{"compound": "Cd2TeSe", "space_group": "I-42d", "system": "Se vacancy, in the growth that favours it most", "method": "r²SCAN+rVV10 with HSE06 band edges", "remark": "further charges may be stable", "formation energy at the VBM for charge state +2 [eV]": -0.02, "formation energy at the VBM for charge state +1 [eV]": 1.16, "formation energy at the VBM for charge state 0 [eV]": 1.57}
{"compound": "monoclinic Al1 Ge2 Pd8", "space_group": "#12", "method": "DFT (r2SCAN)", "avg. Im ε_inter for λ from 800 to 2500 nm": 35}